DFT results

Within DFT (r2SCAN), Mg3Ag3In2 (Pmmn, No. 59) is found to have a CIE 1976 lightness of 90, a CIELAB a* of -1, a b* (CIELAB color) of -2 and a CIELAB chroma C* of 2.
ScPSe3S (P-1, No. 2) was studied in r2SCAN+rVV10, where its hole mass m_h at 5° off the b-axis equals 0.58 m0, its m_h* (6° from c) equals 2.1 m0 and its hole effective mass m_h* at 6° from the (100) normal equals 5.3 m0.
Within r2SCAN+rVV10, Fr4RuO4 (I4/m, No. 87) is found to have an ab-plane effective electron mass of 12 m0.
Within r2SCAN+rVV10 with HSE06 band edges, Si_Se in SiSe2 (P21/c, No. 14) (4e site (0.49, 0.19, 0.73)) is found to have a (2+/1+) level relative to the valence band maximum of 0.06 eV, a (2+/1+) level's depth below the conduction band minimum of 3.18 eV, a (1+/0) level relative to the valence band maximum of 0.95 eV, a (1+/0) level's depth below the conduction band minimum of 2.29 eV, a (0/1-) level relative to the valence band maximum of 2.07 eV and a (0/1-) level's depth below the conduction band minimum of 1.17 eV.
ordered Ga0.5Al0.5O (R-3m, No. 166) (at T = 600 K) was studied in DFT (r2SCAN) (remark: These force constants put the top of the spectrum at 736 cm⁻¹, where frozen waves give 822, so the fit is doubtful), where its a-axis phonon thermal conductivity κ_ph equals 20 W/m-K, its κ_lat (b axis) equals 20 W/m-K and its c-axis lattice thermal conductivity equals 8.8 W/m-K.
Within r2SCAN+rVV10, Cs3Bi2Cl9 (P-3m1, No. 164) is found to have an energy above hull (E_hull) of 0.0 meV atom⁻¹, an E_coh of 3.17 eV/atom, a density of 4.08 g/cc and a SOC-corrected formation energy of -1.734 eV/atom. As measured, Cs3Bi2Cl9 (Pnma) has a density of 3.848 g/cm³ (298 K).
NiPtS4 (P2/m, No. 10) (at T = 300 K) was studied in r2SCAN+rVV10, where its phononic part of the thermal conductivity equals 56 W/m-K, its isotope-pure lattice thermal conductivity (LTC) equals 58 W/m-K, its lattice thermal conductivity κ_L for 100 nm grains equals 21 W/m-K, its lattice heat diffusivity equals 29 mm²/s, its constant-volume heat capacity equals 1.95 MJ/(m³ K) and its anharmonic phonon linewidth as a percentage of phonon frequency (weighted by heat capacity) equals 0.27.
Hf2S (P-3m1, No. 164) was studied in PBEsol + spin-orbit coupling, where its high-energy cut-off of the phonon spectrum equals 44 meV.
Ba7Ca2Mn5O20 (R-3m, No. 166) was studied in r2SCAN+U, where its formation energy per atom equals -2.6 eV/atom.
Within r2SCAN+rVV10, Hg4TeSeS2 (I-42m) is found to have a N(E_F) including spin-orbit coupling of 0.00 per eV per atom.
Within r2SCAN + spin-orbit coupling, conduction electrons in ordered ZnSe0.2S0.8 (I-4m2, No. 119) is found to have a peak τ-scaled power factor σS²/τ at 300 K of 1.7 ×10¹⁰ W/(m K² s), a peak τ-scaled power factor σS²/τ at 600 K of 4.7 ×10¹⁰ W/(m K² s) and a peak τ-scaled power factor σS²/τ at 900 K of 8.4 ×10¹⁰ W/(m K² s).
Within DFT (r2SCAN), Zr5BiP2 (I4/mcm, No. 140) is found to have an ε_2 at 0.5 eV excluding the intraband (Drude) term of 52, an ε_2 at 0.75 eV excluding the intraband (Drude) term of 47, an ε_2 at 1 eV excluding the intraband (Drude) term of 45, an ε_2 at 1.25 eV excluding the intraband (Drude) term of 33, an ε_2 at 1.5 eV excluding the intraband (Drude) term of 25 and an ε_2 at 2 eV excluding the intraband (Drude) term of 16.
Within r2SCAN+rVV10, CsAg2SnCl8 (P-1, No. 2) is found to have a ⟨V_Bader⟩(Cs) of 37.5 Å3, a ⟨V_Bader⟩(Ag) of 19.4 Å3, a ⟨V_Bader⟩(Sn) of 12.3 Å3 and a ⟨V_Bader⟩(Cl) of 29.7 Å3.
H_i in SmInO3 (Pnma, No. 62) was studied in the study of a defect (r2SCAN, against HSE06's band edges), where its defect formation energy (DFE) with E_F at the center of the band gap, under defect-favoring growth conditions equals 0.50 eV.
YHf3N5 (P63/mmc) was studied in DFT (r2SCAN), where its formation energy per atom equals -1.8 eV/atom.
Within DFT (r2SCAN), SrPd7Sn2P2 (C2/m) is found to have a DOS(E_F) of 0.39 per eV per atom.
Within r2SCAN shifted to the HSE06 gap, Ba5Au2O8 (I4/mmm, No. 139) is found to have a refractive index at 589 nm (E ⊥ c) of 2.26 and a refractive index along the c axis at 589 nm of 2.01.
Within RPA+ on HSE06's orbitals, potassium hopping between interstitial positions in 3C-SiC (q = +1, unpaired electrons: 2) (remark: If the spin changes on the way, to 0 unpaired electrons, the barrier in r2SCAN could be as low as 1.42 eV; If the spin changes on the way, to 0 unpaired electrons, the barrier in HSE06 could be as low as 1.24 eV; The program warned of gap_may_close; this method missed its lab check) is found to have an E_m (3D) of 1.60 eV.
Within DFT (r2SCAN), LaBiO3 (R3c, No. 161) is found to have an electron band mass of 1.20 m0.
Tl3US4 (Cmmm, No. 65) was studied in r2SCAN+rVV10, where its average net Bader charge per Tl atom equals 0.61 e, its average net Bader charge per U atom equals 2.12 e and its average net Bader charge per S atom equals -0.99 e.
Within DFT (r2SCAN), Na3Cu2O4 (P21/c, No. 14) is found to have an energy above hull (E_hull) of 0.0 meV atom⁻¹, an E_coh of 3.71 eV/atom and a density of 3.66 g/cc.
Y2RhPtAl4 (Amm2, No. 38) was studied in DFT (r2SCAN), where its real dielectric function ε_1(633 nm) equals -2.8 and its imaginary relative permittivity (2nk) at 633 nm equals 19.
Be_B in PdB2O4 (I-42d, No. 122) (8d site (1.0, 0.25, 0.12)) was studied in r2SCAN with HSE06 band edges (remark: further charges may be stable), where its (0/1-) level relative to the valence band maximum equals 0.85 eV and its (0/1-) level's depth below the conduction band minimum equals 2.08 eV.
Within PBEsol+DMFT, Mo6AlGe (Pm-3) is found to have a largest paramagnetic-state d-shell local moment at long times of 0.025 μ_B, a max. instantaneous d moment of 1.752 μ_B and a quasiparticle mass renormalisation of 1.102.
La2Cu3GaAl4 (P-4m2, No. 115) was studied in DFT (r2SCAN), where its unscreened free-carrier plasma energy ħω_p equals 4.65 eV, its minimum unscreened ħω_p over polarizations equals 3.65 eV, its ħω of the lowest plasmon equals 13.37 eV, its percentage of solar radiation absorbed by an opaque slab equals 41 %, its VLT (10 nm film) equals 24 % and its width of the photon-energy range with hyperbolic dispersion equals 0.00 eV.
Within DFT (r2SCAN), LaCu3Zn2 (Cmcm) is found to have an average net Bader charge per La atom of 1.48 e, an average net Bader charge per Cu atom of -0.45 e and an average net Bader charge per Zn atom of -0.07 e.
CdZrCl6 (P-31m, No. 162) was studied in hybrid DFT (HSE06), where its computed energy band gap equals 4.6 eV.
F_C in alpha-YC2 (1 out of 16) was studied in r2SCAN+SOC, where its density of states within about 0.4 eV of the Fermi energy equals 0.234 states/eV per atom.
HfRhIrZn (F-43m, No. 216) was studied in DFT (r2SCAN), where its second-order elastic constant C11 equals 302 GPa, its second-order elastic constant C12 equals 172 GPa and its second-order elastic constant C44 equals 111 GPa.
a Cr3Ge/InGaAs2 (001) stack was studied in DFT (r2SCAN), where its energy per unit interface area equals 1.65 J/m^2.
rock-salt PbTe (Fm-3m) was studied in DFT (r2SCAN), where its bandgap temperature coefficient dE_g/dT at 300 K equals 0.03 meV/K, its zero-point renormalisation (ZPR) of E_g equals -14 meV, its vibrational correction to the energy gap at 300 K including zero-point motion equals -4 meV, its thermal shift of the energy gap on going from 0 to 300 K equals 10 meV and its orientationally averaged clamped-ion permittivity equals 23.50. In the lab, it shows an electronic permittivity of 33 (cubic).
ZnAl2As2Te (Pmn21, No. 31) was studied in DFT (r2SCAN), where its average volume per atom equals 25 Å3/atom.